{"compound": "Ta3Zr2N5", "space_group": "R-3m", "method": "DFT (PBE)", "unit cell volume (hexagonal axes) [Å³]": 338.1, "number of formula units Z": 3}
{"compound": "Cu₂TeBr₆", "space_group": "R-3, No. 148", "method": "PBEsol+D3(BJ)", "conventional cell volume (hexagonal axes) [Å³]": 692.1, "number of atoms in the cell": 27, "volume per atom [Å³]": 25.63}
{"compound": "SiF4", "space_group": "I-43m", "method": "r²SCAN+rVV10", "cell volume V (Z = 2) [Å³]": 144.1, "volume per atom [Å³]": 14.41}
{"compound": "LiZn", "space_group": "R-3m", "method": "DFT (PBE)", "unit cell volume (hexagonal axes) [Å³]": 86.78, "number of atoms in the cell": 6, "volume per atom [Å³]": 14.46}
{"compound": "AgCu₂Ga₃O₆", "space_group": "P6₃/mmc, No. 194", "method": "hybrid DFT (HSE06)", "conventional cell volume [Å³]": 271.9, "number of formula units Z": 2}
{"compound": "Ba₄Ra₂As₃I₃", "space_group": "P-1, No. 2", "method": "DFT (PBEsol)", "volume of the conventional unit cell [Å³]": 496.8, "number of formula units Z": 1, "volume per atom [Å³]": 41.40}
{"compound": "Li₅Cr₄MnO₁₀", "space_group": "R-3m, No. 166", "method": "PBE+U", "unit cell volume (hexagonal axes) [Å³]": 558.6, "number of formula units Z": 3, "volume per atom [Å³]": 9.310}
{"compound": "LiLa₂AuO₂S₂", "space_group": "P-4m2, No. 115", "method": "SevenNet-l3i5 (machine-learned potential)", "unit cell volume [Å³]": 149.1, "number of formula units Z": 1}
{"compound": "C₈H₆S₂", "space_group": "P2₁/c, No. 14", "method": "r²SCAN+D3(BJ)", "unit cell volume (32 atoms) [Å³]": 365.9}
{"compound": "VTaC", "space_group": "R3m, No. 160", "method": "DFT (PBEsol)", "volume of the unit cell (hexagonal axes, Z = 3) [Å³]": 110.5}
{"compound": "LaInN", "space_group": "P4/nmm", "method": "rMS-RPBEl", "volume of the unit cell [Å³]": 163.8, "number of formula units Z": 2, "volume per atom [Å³]": 27.30}
{"compound": "CoNiSn", "space_group": "Cmcm, No. 63", "method": "MACE-MPA-0 (machine-learned potential)", "conventional cell volume [Å³]": 165.4, "number of formula units Z": 4}